First-principles data

r²SCAN run on La₂EuSi₂ (space group #127), Mössbauer hyperfine parameters of 151Eu finished: Eu isomer shift δ (vs. EuF₃) = -5.4 mm/s, europium nuclear quadrupole coupling e²Qq = 13.34 mm/s, EFG tensor eigenvalue Vzz for Eu = 10.6 ×10²¹ V/m², quadrupole asymmetry parameter for europium = 0.00
r²SCAN run on EuDy₂S₄ (space group #62), Mössbauer hyperfine parameters of 151Eu finished: Eu isomer shift δ (vs. EuF₃) = -12.6 mm/s, europium nuclear quadrupole coupling e²Qq = -2.67 mm/s, EFG tensor eigenvalue Vzz for Eu = -2.12 ×10²¹ V/m², quadrupole asymmetry parameter for europium = 0.40
r²SCAN run on EuGa₃(BO₃)₄ (space group #5), Mössbauer hyperfine parameters of 151Eu finished: Eu isomer shift δ (vs. EuF₃) = 0.8 mm/s